Computed values

crystal; symmetry; case; functional; average DOS within approximately ±0.4 eV of the Fermi level [states/eV per atom]
BaSrCaMg; Pmm2; 3 + 3 superlattice; OFR2; 1.142